Calculated properties

According to r2SCAN, orthorhombic CaPt2Ge [Cmcm] has a calcium electric field gradient (Vzz) of -1.73 ×10²¹ V/m², a Ca quadrupolar asymmetry parameter ηQ of 0.26, an abs(CQ) for Ca of 1.71 MHz, a highest zero-field quadrupole resonance frequency of the Ca nuclei of 0.364 MHz and a germanium electric field gradient (Vzz) of 3.90 ×10²¹ V/m².

According to optB86b-vdW, the (100) surface of tetragonal MgMnP [P4/nmm] (9.3 Å film) has a total magnetic moment per atom of 0.86 Bohr magnetons per atom.